Calculated properties

r²SCAN gives a neutral La antisite on the Rh site in RhLa₂Si₃ (space group P6/mmm) (24-atom cell, from the pure elements) an energy of formation of 3.61 eV.
r²SCAN gives Ca3Ag8 (space group Im-3m) an interstitial electron count per f.u. of 0.34.
r2SCAN+U gives a neutral Ni vacancy in NiGdO₃ (space group Pnma) (Ni-rich) a formation energy before geometry optimization of 5.60 eV.
r²SCAN predicts that SnCo₂Zr₂ (space group P4/mbm) has a modulus of the Co atomic spin moment with SO coupling of 1.44 μB.
r²SCAN predicts that Ta4Nb3Rh (space group P4/mmm) has a volume of 17.4 Å³/atom.
r2SCAN + SOC predicts that holes in BiInPt₂Ti₂ (space group I4̄2d) (remark: The undoped crystal's own electrons and holes change the coefficient by 10 μV/K or more up to 10¹⁸ per cm³ at 600 K and up to 10¹⁹ at 900 K, and the second set's often at heavier doping and lower temperature too. Those values hang on the gap, and on giving electrons and holes the same relaxation time) has a Seebeck coefficient at 300 K and a carrier concentration of 1e+18 cm⁻³ of 617 μV K⁻¹, a Seebeck coefficient at 300 K and a carrier concentration of 1e+19 cm⁻³ of 420 μV K⁻¹, a Seebeck coefficient at 300 K and a carrier concentration of 1e+20 cm⁻³ of 228 μV K⁻¹ and a Seebeck coefficient at 300 K and a carrier concentration of 1e+21 cm⁻³ of 76 μV K⁻¹.
MACE-MPA-0 (machine-learned potential) predicts that CdNiYSi₂ (space group I4̄m2) (on the lattice of YNiZnSi2) has a lowest ω_opt(Γ) (< 0 if imaginary) of 108.2 cm⁻¹.
HISS+SOC gives a (110) thin film of ZnIrMg (about 9 Å thick, with Cd for the outermost Mg) a calculated band gap of 0.00 eV.
r²SCAN gives Fe₂Sc₂Ge₂C (space group C2/m) a bulk modulus B of 122 GPa.
r²SCAN predicts that a Si–Te defect pair (Si(Al)–Te(As)) in zincblende AlAs has a metastable (1+/2+) double donor level above the valence band of 1.27 eV and a metastable (0/1+) donor level above the valence band of 0.89 eV.
r²SCAN gives RhGaSr₃O₆ (space group R3̄c) a mean Bader charge on strontium atoms of 1.59 e, a mean Bader charge on gallium atoms of 1.85 e, a mean Bader charge on rhodium atoms of 1.20 e and a mean Bader charge on oxygen atoms of -1.30 e.
r²SCAN predicts that Pt₅Pd₂La₅ (space group C2/m) has a minimum palladium–platinum bond distance d_min of 2.70 Å, a d_NN(Pt–Pt) of 2.74 Å, a minimum lanthanum–platinum bond distance d_min of 2.98 Å and a minimum lanthanum–palladium bond distance d_min of 3.06 Å.
r2SCAN+U+rVV10 predicts that Na6NiI8 (space group Fm-3m) has a modulus of the Ni atomic spin moment with SO coupling of 1.59 μB.
r²SCAN predicts that Zn₄Ni₅Co (space group P4/mmm) has an interband contribution to ε_2 at 3 eV of 8.7 and an interband contribution to ε_2 at 5 eV of 7.1.
r²SCAN gives the Rh₂SrF₁₁ (1 1 0) surface (space group I4/mcm) (4 F termination above Rh₂F₄, from the bulk band edges) a surface ionization energy of 8.95 eV.
r2SCAN with HSE06 band edges gives substitutional Se on the S site in In₆S₇ (space group P2₁/m) (site 2e at 0.24 0.25 0.23, in the growth that favours it most) (remark: further charges may be stable) a defect formation energy at mid-gap of 0.05 eV.
r2SCAN+U gives MgVC₂O₆ (space group R3̄) (at 300 K) an a-axis lattice thermal conductivity of a single 100 nm grain of 14 W/m-K, an intragrain lattice thermal conductivity along b for a grain size of 100 nm of 14 W/m-K and a κ_L ∥ c (within one 100 nm grain) of 11 W/m-K.
r2SCAN+rVV10 with HSE06 band edges predicts that C2/c Ta₂O₅(100) on top of P6₃/mmc Na₃Sb(101̄0) has a ΔE_v (film relative to the substrate) of -4.11 eV and a ΔE_c (film relative to the substrate) of -0.31 eV.
r2SCAN+rVV10 gives Pm3̄m TmAu(110) deposited on P6₃/mcm Sc₅Ge₃(101̄0) a W_sep of 2.16 J/m², a minimum distance across the interface d_min of 2.61 Å and a Φ(film) − Φ(substrate) of -0.975 eV.
r²SCAN predicts that Ni₃Cr₂B₆ (space group Amm2) has a magnetic moment of 0.02 Bohr magnetons per atom.
r2SCAN+rVV10 gives SmTlTe₂ (space group R3̄m) (at 300 K) a 3rd-order/2nd-order force ratio in percent for thermal displacements with classical statistics of 23, a percentage share of four-phonon interactions in the scattering of heat-conducting phonons of 17 and a percentage of lattice thermal conductivity from wave-like tunnelling of 6.
r2SCAN+U gives CuNa₂F₄ (space group P2₁/c) a minimum copper–fluorine bond distance d_min of 1.90 Å and a minimum sodium–fluorine bond distance d_min of 2.27 Å.
r²SCAN gives RuNb₂Si₂ (space group C2/m) an interband contribution to ε_2 at 0.5 eV of 63, an interband contribution to ε_2 at 0.75 eV of 47, an interband contribution to ε_2 at 1 eV of 40, an interband contribution to ε_2 at 1.25 eV of 32, an interband contribution to ε_2 at 1.5 eV of 30 and an interband contribution to ε_2 at 2 eV of 27.
r²SCAN predicts that IrCoTi₂ (space group P4/mmm) (remark: metallic, and in good metals electrons carry most of the heat) has a K/μ of 2.27, a longitudinal sound velocity of 5.64 km s⁻¹, a shear wave velocity of 2.97 km s⁻¹, an average speed of sound of 3.32 km s⁻¹, a Debye temperature θ_D of 408 K and a κ_ph,min of 1.1 W/m-K.
HSE06 + SOC gives electrons in SrV2O6 (space group P-31m) a Seebeck coefficient at 300 K and a carrier concentration of 1e+18 cm⁻³ of -700 μV K⁻¹, a Seebeck coefficient at 300 K and a carrier concentration of 1e+19 cm⁻³ of -502 μV K⁻¹, a Seebeck coefficient at 300 K and a carrier concentration of 1e+20 cm⁻³ of -303 μV K⁻¹ and a Seebeck coefficient at 300 K and a carrier concentration of 1e+21 cm⁻³ of -110 μV K⁻¹.
r2SCAN with HSE06 band edges predicts that substitutional Mg on the Ga site in Ga₂Si₂O₇ (space group P2₁/c) (in the growth that favours it most) has a formation energy in the +1 charge state with the Fermi level at the valence band maximum of 1.69 eV, a formation energy in the 0 charge state with the Fermi level at the valence band maximum of 1.73 eV and a formation energy in the -1 charge state with the Fermi level at the valence band maximum of 3.28 eV.
HSE06 gives GeTeSe (space group Pmm2) a calculated band gap including spin-orbit coupling of 0.00 eV.
r2SCAN+rVV10 gives RbLi2AsSe4 (space group I-42m) a normalized first moment of the occupied Se 4p projected density of states about the VBM of -1.59 eV.
r2SCAN with HSE06 band edges gives the F self-interstitial in ZrSrF₆ (space group Cmme) an unpaired-electron count n_unp at a net charge of +1 of 0.00, an unpaired-electron count n_unp at a net charge of 0 of 1 and an unpaired-electron count n_unp at a net charge of -1 of 0.00.
r2SCAN+rVV10 shifted to the HSE06 gap predicts that C₁₂H₁₁ClN₂O (space group P2₁) has a n(0) of 1.78, a high-frequency dielectric constant ε_∞ of 3.18, a RI at 589 nm of 1.83, a long-wavelength birefringence of 0.215, an optical birefringence at 589 nm of 0.235 and an Abbe's number of 23.
r2SCAN+rVV10 predicts that SnMnTl₂Te₄ (space group I4̄2m) has a hull distance of 0.0 meV atom⁻¹, an energy of cohesion of 3.09 eV per atom, a ρ of 7.07 g/cm^3 and a ΔE_f with SOC of -0.349 eV per atom.
r²SCAN gives EuRbO₂ (space group R3̄m) (at 300 K) a median phonon group velocity (heat-carrying modes, κ_max direction) of 1.8 km s⁻¹ and a median relaxation time of heat-carrying phonons along the highest-κ direction of 7.6 ps.